First-principles data

As2LaTi [R-3m]
functional: rMS-RPBEl
unit cell volume (hexagonal axes): 270.4 Å³
number of formula units Z: 3